r2SCAN run on La2Pt4Zn3Ge (P-4m2) finished: ρλ along the worst axis = 31.9 ×10⁻¹⁶ Ω m²
r2SCAN+rVV10 run on La4GeBiSe2 (P2/m) finished: ρλ along the worst axis = 33.7 ×10⁻¹⁶ Ω m²
r2SCAN run on Rh4Zn3Si (I4/mmm) finished: ρλ along the worst axis = 12.9 ×10⁻¹⁶ Ω m²
r2SCAN run on Ca3RuO6 (P21/c) finished: ρλ along the worst axis = 89.1 ×10⁻¹⁶ Ω m², spin polarization of the current = 100 %
r2SCAN run on Zr2Ag (Cmcm) finished: ρλ along the worst axis = 16.3 ×10⁻¹⁶ Ω m²
r2SCAN run on Ru5PdAl6 (Immm) finished: ρλ along the worst axis = 12.8 ×10⁻¹⁶ Ω m²
r2SCAN run on Mg4InGa2 (P1) finished: ρλ along the worst axis = 26.4 ×10⁻¹⁶ Ω m²
r2SCAN run on La5Sn (Cmmm) finished: ρλ along the worst axis = 19.1 ×10⁻¹⁶ Ω m², spin polarization of the current = 1 %
r2SCAN run on Ca2NiZn7 (P-4m2) finished: ρλ along the worst axis = 25.1 ×10⁻¹⁶ Ω m²
r2SCAN run on La2Ru3Ga5 (Ibam) finished: ρλ along the worst axis = 31.0 ×10⁻¹⁶ Ω m², spin polarization of the current = -3 %
r2SCAN run on Ba2MgPt2In3 (Cm) finished: ρλ along the worst axis = 35.2 ×10⁻¹⁶ Ω m²
r2SCAN run on Hf2Cr3Al (R-3m) finished: ρλ along the worst axis = 34.9 ×10⁻¹⁶ Ω m²